| compound | case | method | remark | result |
|---|---|---|---|---|
| C_Si at the Er3Si5(11-21)/Si(001) interface | sheet concentration of 1.69×10¹⁴ atoms/cm² | HSE | another sort of site lies lower; a nearly equal site gives another shift; an idealized interface; the same calculation in r2SCAN failed its lab check | E_seg (from bulk Si) -0.47 eV; segregation energy from bulk Er3Si5 -0.90 eV; impurity energy in bulk Er3Si5 relative to bulk silicon 0.43 eV |
| Si→As substitution at the TiC(111)∥4H-SiC(0001) interface | sheet concentration of 3.05×10¹⁴ atoms/cm² | r²SCAN | the reference site may not be converged; a lone dopant may differ; an idealized interface; this method failed its lab check on Si and Ge | segregation energy referenced to the 4H-SiC interior (negative favours the interface) -2.11 eV |